[r2SCAN+rVV10] BaTa10W12As4 in P4/mmm: volume of the conventional unit cell = 490.6 Å³, number of atoms in the cell = 27